Simulation summary

formula  space group  method  theoretical band gap [eV]
Cs₂PaOCl₅  I4mm  hybrid DFT (HSE06)  5.26